DFT results

We ran MS-B86bl on a neutral Ti-on-Mo antisite (site 3 of 3) in TiMo3Ge7Si (space group Pm) (24-atom cell) and found that its N(E) within ~0.4 eV of EF is 0.457 states/eV per atom. We ran DFT-PBEsol on Sr4BiBr5 (space group C2/m) and found that its conduction-band effective mass is 0.29 m_0. We ran r2SCAN with HSE06 band edges on the a-ZrO2/Ta3Pt interface (remark: a learned potential made the glass; doubtful) and found that its EF − Ev at the interface is 4.002 eV. When La2PuN4 (space group Pbam) is calculated with DFT-r2SCAN, the hull distance is 0.0 meV atom⁻¹, the atomisation energy per atom is 5.75 eV atom⁻¹, the volumetric mass density is 8.56 g/cm3 and the E_form (SOC) is -1.483 eV atom⁻¹. When monolayer Sb2Te3 on 1T-TaSe2 is calculated with r2SCAN+rVV10, the unrelaxed work of adhesion is 0.293 J/m^2, the sheet-to-surface distance is 3.375 angstrom and the contact work function is 4.849 eV. We ran DFT-r2SCAN on Fe2Pd3Pt (space group Cmcm) and found that its formation energy is -0.20 eV atom⁻¹. We ran MACE-MPA-0 (machine-learned potential) on Pt replacing Ni (Pt_Ni) (4-fold site) in Ca2Ni3ZnSi4 (space group C222) (1-in-9 replacement) and found that its ΔE_sub is -0.99 eV. When AgNbO3 (space group Cmcm) is calculated with DFT-r2SCAN (remark: has imaginary modes), the softest phonon mode frequency (negative if unstable) is -195 1/cm and the frequency of the highest phonon mode is 889 1/cm. We ran DFT-PBEsol on Zr3GaC (space group Pm-3m) and found that its atomic volume is 17.8 Å³/atom. When K4MgBr6 (space group R-3c) is calculated with DFT-r2SCAN, the atomic volume is 32.7 Å³/atom. We ran DFT-r2SCAN on Sr3Ag2Zn (space group P2/m) and found that its lattice parameter a is 5.491 angstrom, its b is 3.878 angstrom, its c is 8.745 angstrom, its volumetric mass density is 5.103 g/cm3, its mean NN distance is 3.360 angstrom and its Sr–neighbour distance averaged over the 8 closest atoms is 3.372 angstrom. When RbCrP2Se3S4 (space group C2) is calculated with r2SCAN+rVV10, the hull distance is 2 meV atom⁻¹, the atomisation energy per atom is 3.56 eV atom⁻¹ and the volumetric mass density is 3.32 g/cm3. When Sr5CaSe6 (space group C2/m) is calculated with DFT-r2SCAN, the r²SCAN bandgap excluding SOC is 2.61 eV. We ran DFT-HSE06 on CuIn2AsSe2 (space group I-4m2) (biaxially strained by +3% in the (001) plane) and found that its computed direct gap Eg,dir is 0.265 eV, its strain energy is 10.45 meV atom⁻¹ and its mean in-plane stress (negative in compression) is 2.048 GPa. We ran DFT-r2SCAN on Zr2Pd3Ag (space group P4mm) and found that its λ at the reflectance dip is 700 nm and its reflectance at the dip minimum is 36 %. When BaB2PbO6 (space group R-3) is calculated with DFT-PBEsol, the lowest zone-centre optic mode frequency (negative when imaginary) is 75.95 1/cm, the relative permittivity εr (electronic contribution, averaged over directions) is 3.953, the directionally averaged long-wavelength refractive index is 1.988 and the extraordinary minus ordinary refractive index is -0.255. We ran DFT-r2SCAN on MgPdAgSn (space group F-43m) and found that its computed VBM–CBM gap is 0.00 eV. We ran DFT-PBEsol on SnC (space group P3m1) (biaxially strained by +1.6% in the (0001) plane) and found that its lowest zone-centre optic mode frequency (negative when imaginary) is 36.90 1/cm. We ran r2SCAN, for the best-conducting or the mean polarisation on TbDyTe2 (space group R-3m) (remark: above a zero of ε1 at 2.37 eV that is too damped to count) and found that its ħω_p of the lowest plasmon (most conductive polarisation or polarisation average) is 13.86 eV. We ran DFT-HSE06 on Sr3P4 (space group Fdd2) and found that its computed Eg^dir is 1.69 eV. We ran r2SCAN shifted to the HSE06 gap on Mg2NbPt3Sb3 (space group Cc) and found that its computed onset–gap separation (E_onset − E_gap) is 0.08 eV, its energy at which direct absorption first reaches 10 per micrometre is 1.20 eV, its α_direct at λ = 589 nm is 37 per μm and its ideal solar cell efficiency for a 0.5 μm thick absorber with direct absorption only is 23.8 %. When FeCo (110) [Pm-3m] on Si2CN4 (100) [Aea2] is calculated with r2SCAN+rVV10 (remark: this method failed a lab check: work of separation), the W_sep is 1.72 J/m^2. We ran DFT-r2SCAN on Ba4Nb2TeO12 (space group R3m) and found that its mh (∥ ab) is 3.5 m_0. We ran r2SCAN+rVV10 on C2H8AgClN2O4 (space group P21/c) and found that its number of electrons in occupied 2p states per N atom is 4.1, its N 2p-band center vs. VBM (occupied states) is -5.83 eV, its number of electrons in occupied 1s states per H atom is 0.6, its H 1s-band center vs. VBM (occupied states) is -6.28 eV, its number of electrons in occupied 3p states per Cl atom is 1.4 and its Cl 3p-band center vs. VBM (occupied states) is -8.86 eV.